First-principles data

* La2RhIn8 (P4/mmm): r2SCAN stiffness coefficient c11 119 GPa, stiffness coefficient c12 39.2 GPa, stiffness coefficient c13 39.4 GPa, stiffness coefficient c33 113 GPa, stiffness coefficient c44 35.3 GPa, stiffness coefficient c66 37.5 GPa
* Co3As (Cmcm): r2SCAN Vzz(As) -4.31 ×10²¹ V/m², asymmetry parameter η of the As EFG tensor 0.16, magnitude of CQ(As) 32.4 MHz, position of the highest-frequency peak in the arsenic NQR spectrum 16.3 MHz
* wurtzite AlN (P63mc), Al vacancy: HSE06 (remark: v_Al can rearrange into a lower defect; another spin is within 0.1 eV) defect magnetic moment μ in the q = +1 state 0 μ_B
* monoclinic K2LaUTe4 (P2/m): r2SCAN+rVV10 energy above the convex hull 0.0 meV per atom, atomization energy per atom 4.26 eV atom⁻¹, volumetric mass density 5.31 g/cm3, heat of formation with spin-orbit effects included -1.473 eV atom⁻¹
* rhombohedral Si5C3 (R3m): HSE12s calculated band-gap energy 0.00 eV
* orthorhombic CS2 (Cmce), 1 GPa: DD-r2SCANH calculated band-gap energy 4.95 eV
* Sr3Ga2P4 (Pnnm): r2SCAN+rVV10 electron DOS effective mass 0.92 mₑ, electron effective density of states (Nc) at room temperature 2.2e+19 cm⁻³, CB1–CB2 separation 0.00 eV, valence-band hole effective mass 0.44 mₑ, mdh* 0.99 mₑ, VB effective density of states at room temperature 2.5e+19 cm⁻³
* Ca2Cu3InGe4 (P-4m2): r2SCAN (remark: metallic, and in good metals electrons carry most of the heat) B/G ratio 2.09, longitudinal wave speed cL 4.64 km/s, S-wave velocity VS 2.51 km/s, average sound velocity 2.80 km/s, Debye temperature 314 K, lower limit of lattice thermal conductivity 0.76 W/m-K
* triclinic C7H8N6O2S (P-1): r2SCAN+rVV10 shifted to the HSE06 gap absorption threshold for vertical transitions at α = 1 μm⁻¹ 2.92 eV, calculated E_onset − Eg 0.04 eV, absorption threshold for vertical transitions at α = 10 μm⁻¹ 3.80 eV, direct absorption coefficient at 589 nm 0.00 per μm, ideal solar conversion efficiency of a 0.5 micron thick PV cell without phonon-assisted absorption 3.1 %
* monoclinic Sn6SbSe3S2 (C2/m): r2SCAN+rVV10 DOS at EF 0.27 per eV per atom
* trigonal TaNbSi2C4 (P3m1), -1.5% (10-10) biaxial strain: PBEsol atomic volume 11.9 Å³ per atom
* monoclinic Y6C3Se2 (C2/m): r2SCAN average Bader volume of Y 17.3 Å³, average Bader volume of C 22.3 Å³, average Bader volume of Se 32.5 Å³